Simulation summary

When C6H9Cl3N2O5Sn (P-1) is calculated with r2SCAN+rVV10, the energy above hull is 133 meV/atom, the cohesive energy is 4.52 eV/atom, the density is 2.14 g/cm³ and the formation energy with spin-orbit coupling is -0.728 eV/atom.

We ran r²SCAN on PtOF2 (Pca21) (remark: signs depend on the cell's orientation) and found that its second-harmonic coefficient (d31) is -26.4 pm/V, its second-harmonic coefficient (d33) is -5.78 pm/V and its second-harmonic coefficient (d32) is 5.46 pm/V.

When interstitial O in AgCuGa2O4 (P-6m2) is calculated with HSE06, the transition level above valence band (+1/0) is 0.81 eV and the transition level below conduction band (+1/0) is 0.84 eV.

When Rb2NbSBr5 (I4mm) is calculated with r2SCAN+rVV10, the field gradient Vzz (Rb) is -1.56 ×10²¹ V/m², the field gradient's asymmetry (Rb) is 0.20, the quadrupole coupling size (Rb) is 5.03 MHz, the highest NQR line (Rb) is 2.53 MHz, the field gradient Vzz (Nb) is -10.2 ×10²¹ V/m² and the field gradient's asymmetry (Nb) is 0.00.